At the HISS level, Mo₃S₄SeTe (Cm, no. 8) shows a calculated band gap of 1.44 eV.
According to HSE06, TiSe₂O₆ (P2₁/c, no. 14) has a calculated band gap of 4.03 eV.
At the r2SCAN level, Sn₃YS₆ (P2₁/m, no. 11) shows a calculated band gap of 0.00 eV.
At the HSE06 level, a thin film exposing the (010) face of BiPd₄Pt (approximately 8 Å thick, indexed in the unit cell of the ordered structure) shows a calculated band gap of 0.00 eV.
According to B3PW91, Zr2Pt2GeC (R3m) has a calculated band gap of 1.17 eV.
At the r2SCAN level, Si₂N₃H (Cmc2₁, no. 36) shows a calculated band gap of 5.63 eV.
At the r2SCAN level, ZnCsPO₄ (Pna2₁, no. 33) shows a calculated band gap of 4.77 eV.
At the r2SCAN+rVV10 level, ZrNp₃K₄S₈ (R3̄m, no. 166) shows a calculated band gap of 0.00 eV.